{"formula": "Mg3NF3", "sg": "Pm-3m", "case": "+2.4% biaxial strain in the (111) plane", "xc": "DFT-PBEsol", "remark": "without LO-TO splitting", "highest-frequency Γ mode without LO–TO splitting [cm^-1]": 555}
{"formula": "KSbSe2", "sg": "R-3m", "xc": "DFT-r2SCAN", "remark": "without LO-TO splitting", "highest-frequency Γ mode without LO–TO splitting [cm^-1]": 182}
{"formula": "LuNi2 Laves phase", "xc": "DFT-PBEsol", "remark": "without LO-TO splitting", "highest-frequency Γ mode without LO–TO splitting [cm^-1]": 294}
{"formula": "sodium cyanamide (Na2CN2)", "sg": "C2/m", "xc": "r²SCAN+rVV10", "remark": "without LO-TO splitting", "highest-frequency Γ mode without LO–TO splitting [cm^-1]": 2051}